First-principles data

formula & space group & functional & result \\
\hline
CoNi2 & P21/m & r2SCAN & Co 3d contribution to N(EF) in states per eV per Co atom 1.10; Ni 3d contribution to N(EF) in states per eV per Ni atom 0.91 \\
Sr2Pd4GaSi3 & P-4m2 & r2SCAN & Sr 4d contribution to N(EF) in states per eV per Sr atom 0.49; Pd 4d contribution to N(EF) in states per eV per Pd atom 0.26; Ga 4s contribution to N(EF) in states per eV per Ga atom 0.045; Ga 4p contribution to N(EF) in states per eV per Ga atom 0.54; Si 3p contribution to N(EF) in states per eV per Si atom 0.57 \\
NpRu2Si2 & I4/mmm & r2SCAN & Np 6d contribution to N(EF) in states per eV per Np atom 0.46; Np 5f contribution to N(EF) in states per eV per Np atom 0.50; Ru 4d contribution to N(EF) in states per eV per Ru atom 0.45; Si 3p contribution to N(EF) in states per eV per Si atom 0.21 \\
La2Ni3PdGa4 & P-4m2 & r2SCAN & La 5d contribution to N(EF) in states per eV per La atom 0.84; La 4f contribution to N(EF) in states per eV per La atom 0.091; Ni 3d contribution to N(EF) in states per eV per Ni atom 0.64; Pd 4d contribution to N(EF) in states per eV per Pd atom 0.32; Ga 4s contribution to N(EF) in states per eV per Ga atom 0.054; Ga 4p contribution to N(EF) in states per eV per Ga atom 0.65 \\